Computed values

At the DFT-r2SCAN level, orthorhombic Mn3Pd5 (space group Cmmm, #65) shows an electrons part of heat capacity of 1.6 J/(mol K).

According to DFT-r2SCAN, face-centered cubic Ag has an electrons part of heat capacity of 0.2 J/(mol K).